DFT results

intermetallic CrNi2Ag in P4/mmm, at a pressure of 5 GPa / HSE06 / calculated VBM–CBM gap: 0.0 eV
intermetallic SrMgAuAg in R3m / LAK / calculated VBM–CBM gap: 0.0 eV
half-Heusler NiTiSb / r2SCAN0 / calculated VBM–CBM gap: 0.0 eV
Hf4NbMo in Cmmm / r2SCAN+D3(BJ)-ATM / calculated VBM–CBM gap: 0.0 eV
intermetallic La2PdGa10 in I4/mmm / r²SCAN / calculated VBM–CBM gap: 0.0 eV
lithium strontium cobalt oxide (Li2SrCoO4) in I-42m / r2SCAN+U / calculated VBM–CBM gap: 1.8 eV
intermetallic Nb3W in Pm-3n / HSE12 / calculated VBM–CBM gap: 0.0 eV
Zn6S5Te in Cm / GW (G0W0 from PBE) / calculated VBM–CBM gap: 1.9 eV